| Crystal | Space group | Functional | Unit cell volume (Z = 4) [Å³] |
|---|---|---|---|
| cubic GaNiPtRh | No. 216 | LDA | 204.9 |